crystal; symmetry; system; method; median free path (heat carriers) [nm]; median speed (heat carriers) [km/s]; median lifetime (heat carriers) [ps]
ordered MoSe0.5S1.5; No. 156; temperature: 300 K; r2SCAN+rVV10; 150; 3.4; 34
YMgCrS4; No. 74; temperature: 600 K; r²SCAN; 52; 2.8; 15
GaGeAsSe; P3m1; at 300 K; r2SCAN+rVV10; 98; 2.2; 41
ordered Ba0.5Sr0.5F; No. 166; temperature: 300 K; r²SCAN; 28; 2.1; 14
LuInO3; No. 185; temperature: 300 K; r²SCAN; 110; 2.7; 28
Ba2In2O5; Pmm2; at 300 K; r²SCAN; 20; 2.5; 8.3
CrMoS4; No. 187; temperature: 600 K; r2SCAN+rVV10; 56; 3.8; 11
K2CoO2; No. 14; temperature: 300 K; r2SCAN+U; 7.9; 2.0; 3.5
Pd3P2S8; P-3m1; at 300 K; r2SCAN+rVV10; 37; 1.6; 20
Ba3LaInSe6; No. 167; temperature: 300 K; r2SCAN+rVV10; 16; 1.9; 8.8
SrGaS3; No. 2; temperature: 600 K; r²SCAN; 13; 2.2; 4.8
Mg3P2; P42/nmc; at 300 K; r²SCAN; 62; 3.4; 14
MgNi2TeO6; No. 14; temperature: 300 K; r2SCAN+U; 20; 3.7; 4.1
FeU2S5; C2/c; at 300 K; r²SCAN; 39; 2.2; 13
SrGaAlSe4; P4/nbm; at 300 K; r2SCAN+rVV10; 24; 2.0; 12
Mg3Al2N4; No. 15; temperature: 600 K; r²SCAN; 15; 5.8; 2.4
CaScIrO6; P-31c; at 300 K; r²SCAN; 31; 2.5; 12
Cu3Mo2O8(OH)2; No. 2; temperature: 300 K; r²SCAN; 13; 2.3; 5.5
Ba5Ru2O9Br2; P63/mmc; at 300 K; r²SCAN; 12; 1.9; 6.3
AgCu2TaSe4; P-42m; at 600 K; r2SCAN+rVV10; 46; 1.6; 25
Hf2TiS6; C2/m; at 300 K; r2SCAN+rVV10; 60; 2.6; 26
AgCuGa2Te2Se2; No. 5; temperature: 300 K; r2SCAN+rVV10; 60; 1.8; 29
wurtzite MgO; P63mc; at 600 K; r²SCAN; 24; 5.0; 4.2
LuY15O24; No. 5; temperature: 300 K; r²SCAN; 140; 3.3; 30